Computed values

Cu<sub>2</sub>CrS<sub>4</sub> (copper chromium sulfide) (P-42m, tetragonal) / r2SCAN+rVV10 / nearest-neighbour bond length d(Cr–S) 2.12 Å / nearest-neighbour bond length d(Cu–S) 2.25 Å
AgScSnSe<sub>4</sub> (silver scandium tin selenide) (Imma, orthorhombic) / r2SCAN+rVV10 / root-mean-square displacement of Ag along one axis at 298 K 0.148 Å / root-mean-square displacement of Sc along one axis at 298 K 0.129 Å / root-mean-square displacement of Sn along one axis at 298 K 0.118 Å / root-mean-square displacement of Se along one axis at 298 K 0.115 Å